First-principles data

## BaHfTeSe2 (space group Pnma, no. 62)
r2SCAN+rVV10 results
density: 6.90 g/cm³
energy above competing phases: 27 meV/atom
cohesive energy: 5.12 eV/atom

## Ag2Ta2Se5 (space group P-1, no. 2)
r2SCAN+rVV10 results
density: 8.06 g/cm³
energy above competing phases: 21 meV/atom
cohesive energy: 4.70 eV/atom
states at Fermi level: 0.21 per eV per atom

## Mg4Ru2CuAg (space group P4/mmm), 2 + 2 superlattice
DFT-r2SCAN results
density: 6.318 g/cm³
mean distance to the nearest neighbour: 2.718 Å
lattice constant a: 4.246 Å
lattice constant c: 13.72 Å
mean distance from Cu to its 12 nearest neighbours: 2.800 Å
mean distance from Ag to its 12 nearest neighbours: 2.841 Å

## Sc5TiN6 (space group C2/m, no. 12)
r2SCANh results
density: 4.52 g/cm³
energy above competing phases: 0 meV/atom

## CaAuSb (space group P63mc, no. 186)
DFT-r2SCAN results
density: 7.91 g/cm³
energy above competing phases: -105 meV/atom
cohesive energy: 3.61 eV/atom
states at Fermi level: 0.02 per eV per atom

## amorphous Si–Y–O–N (23.8 at.% Si, 15.8 at.% Y, 38.7 at.% O and 21.7 at.% N)
a learned potential results
density: 3.841 g/cm³
number density: 77.142 atoms/nm³
mean coordination of the cations: 5.041

## CaLaAgSeS2 (space group R3m, no. 160)
DFT-r2SCAN results
density: 4.54 g/cm³
energy above competing phases: 73 meV/atom
cohesive energy: 4.69 eV/atom

## Cs2Na2IrO4 (space group C2/m, no. 12)
DFT-r2SCAN results
density: 5.74 g/cm³
energy above competing phases: 5 meV/atom
cohesive energy: 3.84 eV/atom

## FeGa2Al6 (space group P-1, no. 2)
DFT-r2SCAN results
density: 4.24 g/cm³
energy above competing phases: 127 meV/atom
cohesive energy: 3.52 eV/atom
states at Fermi level: 0.36 per eV per atom

## PrCuGa3 (space group I4mm, no. 107)
r2SCAN+rVV10 results
density: 7.48 g/cm³
energy above competing phases: -39 meV/atom
states at Fermi level: 0.27 per eV per atom

## Cu4ZnO3 (space group P63/mmc, no. 194)
DFT-r2SCAN results
density: 7.53 g/cm³
energy above competing phases: 214 meV/atom
cohesive energy: 3.78 eV/atom
states at Fermi level: 0.53 per eV per atom

## Fe14CoAl (space group Cmmm)
DFT-r2SCAN results
density: 7.65 g/cm³
energy above competing phases: 11 meV/atom
cohesive energy: 4.68 eV/atom
states at Fermi level: 0.48 per eV per atom